Compound; Space group; Theory; Result
(001) MnFe2Si surface; P42/mmc; r2SCAN meta-GGA; WF 3.63 eV
Rh2InLi3O6; C2/m; r2SCAN meta-GGA; "convex hull distance ΔE_hull 5 meV/atom; E_coh per atom 4.52 eV/atom; density 6.11 g/cc"